DFT results

CuGa2AsS2 (I-4m2, no. 119); HSE06 hybrid DFT; BTE-calculated κ_latt in the direction of easiest heat flow at 300 K (DFT-HSE06) 10.89 W/(m·K)
KNa3H4 (I4/mmm); HSE06 hybrid DFT; computed band gap 4.03 eV
Y3ScO6 (Ia-3, no. 206); r2SCAN meta-GGA; K0 153 GPa
wurtzite aluminium antimonide (P63mc, no. 186); r2SCAN meta-GGA; speed of sound (longitudinal, polycrystalline) 4.844 km/s; transverse elastic wave velocity in the polycrystal 2.756 km/s; ΘD (elastic) 295.0 K [experimental value: AlSb (F-43m): longitudinal speed of sound = 4.91 km/s, transverse speed of sound = 2.84 km/s; AlSb (zincblende, F-43m): Debye temperature = 292 K (300 K)]
Ag2MgGeO4 (I-4, no. 82); r2SCAN + spin-orbit coupling (remark: The undoped crystal's own electrons and holes change the coefficient by 10 μV/K or more up to 10¹⁸ per cm³ at 600 K and up to 10²⁰ at 900 K, and the second set's often at heavier doping and lower temperature too. Those values, of which some even have their sign reversed, hang on the gap, and on giving electrons and holes the same relaxation time. r2SCAN usually makes a gap too narrow. HSE06 gives these bands a gap of 1.93 eV); ratio of electrical conductivity to relaxation time at 600 K without doping 0.0084 ×10¹⁸ per Ω m s; ratio of electrical conductivity to relaxation time at 900 K without doping 0.17 ×10¹⁸ per Ω m s
Ge0.3333O0.6667 glass, silver substitutional on germanium, mean over sites; HSE06 hybrid DFT (remark: this method missed its lab check; a learned potential made the glass); vertical level position in the gap measured from EV, charge change -2 to -1 2.50 eV; EC − Et, vertical transition -2 → -1 2.72 eV
Ti3Ni2RhGa3 (P-62m, no. 189); r2SCAN meta-GGA; average Bader volume of Ti 10.3 Å3; average Bader volume of Ni 16.0 Å3; average Bader volume of Rh 18.1 Å3; average Bader volume of Ga 15.0 Å3
HgCd3Se4 (P-43m); HSE06 + spin-orbit coupling; 600 K thermoelectric power (TEP) without doping -595 μV/K; 900 K thermoelectric power (TEP) without doping -390 μV/K
CaTi4S8 (R-3m, no. 166); r2SCAN meta-GGA; ρλ along the worst axis 256 ×10⁻¹⁶ Ω m²; current spin polarization 13 %
LuWO4Cl(010) slab (P-1, no. 2), terminated by Cl over O; r2SCAN meta-GGA; position of filled surface states above the valence band edge 0.14 eV; isotropic surface stress f (tensile positive) 0.4 N/m
Rb2ZnO2 (P21/c, no. 14); r2SCAN meta-GGA; electron occupation of the 4p subshell per rubidium atom 6.0; centroid of the occupied Rb 4p PDOS (E_VBM = 0) -10.66 eV; electron occupation of the 3d subshell per zinc atom 9.9; centroid of the occupied Zn 3d PDOS (E_VBM = 0) -4.95 eV; electron occupation of the 2p subshell per oxygen atom 5.4; centroid of the occupied O 2p PDOS (E_VBM = 0) -1.42 eV
Rh2ZnIn (P4/mmm, no. 123); r2SCAN meta-GGA; absorption cross section per particle volume (C_abs/V) for a small sphere immersed in water, 400 to 700 nm 18 μm²/μm³; absorption cross section per particle volume (C_abs/V) for a small sphere immersed in water, 700 to 1350 nm 6.9 μm²/μm³
PdGeIrO6 (P-31c, no. 163); r2SCAN meta-GGA; minimum germanium–oxygen bond distance d_min 1.89 Å; minimum iridium–oxygen bond distance d_min 1.95 Å; minimum palladium–oxygen bond distance d_min 2.09 Å
MgMnW2O8 (P-1, no. 2), 2 + 2 superlattice; DFT (PBEsol) (remark: not the ground state; doubtful); orientationally averaged effective hole mass (harmonic average) 1.490 mₑ
R-3m RbSmO2(10-14) on I-42d CuGaSe2(110); r2SCAN+rVV10 with HSE06 band edges (remark: 4f levels left out); VBM of RbSmO2 relative to CuGaSe2 -1.36 eV; CBM of RbSmO2 relative to CuGaSe2 2.16 eV
La2PdZn4Ga3 (P-4m2, no. 115); r2SCAN meta-GGA; ħω_p (intraband, unscreened) 4.24 eV; smallest eigenvalue of the unscreened plasma frequency tensor 4.11 eV; energy of the lowest plasmon mode 12.89 eV; plasmonic quality factor −ε1/ε2 at 633 nm 0.21; solar absorptance at zero transmittance 39 %; visible light transmittance of a 10 nm film 23 %
ErMn2O5 (Pbam, no. 55); HSE06 hybrid DFT (remark: 4f levels left out); computed smallest direct gap 3.20 eV
CrCuAl2 (P4/mmm); r2SCAN meta-GGA; second-order elastic constant C11 214 GPa; second-order elastic constant C12 10.1 GPa; second-order elastic constant C13 92.7 GPa; second-order elastic constant C33 140 GPa; second-order elastic constant C44 111 GPa; second-order elastic constant C66 27.1 GPa
CaZnAl (Imm2, no. 44); r2SCAN meta-GGA; interband ε2 at 0.5 eV 22; interband ε2 at 0.75 eV 41; interband ε2 at 1 eV 35; interband ε2 at 1.25 eV 29; interband ε2 at 1.5 eV 26; interband ε2 at 2 eV 24
ordered Sr0.5Ca0.5Te (R-3m, no. 166), mobile electrons; r2SCAN + spin-orbit coupling; absolute Seebeck coefficient S(T = 900 K) at doping level N = 1e+18 cm⁻³ -629 μV/K; absolute Seebeck coefficient S(T = 900 K) at doping level N = 1e+19 cm⁻³ -431 μV/K; absolute Seebeck coefficient S(T = 900 K) at doping level N = 1e+20 cm⁻³ -238 μV/K; absolute Seebeck coefficient S(T = 900 K) at doping level N = 1e+21 cm⁻³ -86 μV/K
Ag2AlCr2S6 (C2/m, no. 12); r2SCAN meta-GGA; minimum chromium–sulfur bond distance d_min 2.33 Å; minimum silver–sulfur bond distance d_min 2.36 Å; minimum aluminum–sulfur bond distance d_min 2.37 Å
half-Heusler TaCoSn (F-43m); r2SCAN meta-GGA; electron band mass 1.30 mₑ
Ta4BP (P4/mcc, no. 124); r2SCAN meta-GGA; ρλ along the worst axis 22.8 ×10⁻¹⁶ Ω m²
Ti6MnCo (Cmmm); r2SCAN meta-GGA; density of electronic states g(E) within roughly 0.4 eV on either side of the Fermi level 1.146 states/eV per atom; ΔE vs. I4/mmm order -4.558 meV/atom